DFT results

When the (100) surface of K2ReOCl5 in Pnma (ending in half a plane of O2Cl2 over Re, 2 Cl, 2 K, Cl, 2 Cl, Cl, 2 K, 2 Cl, Re and O2Cl2, from the bulk band edges) is calculated with r²SCAN+rVV10, the VBM depth below vacuum is 5.64 eV.
When Ge(SO4)2·2H2O in P21/c is calculated with r²SCAN+rVV10, the number of 3p electrons per sulfur atom in filled states is 1.3, the sulfur 3p band centre (filled states only, valence band top at zero) is -6.12 eV, the number of 2p electrons per oxygen atom in filled states is 4.9 and the oxygen 2p band centre (filled states only, valence band top at zero) is -3.21 eV.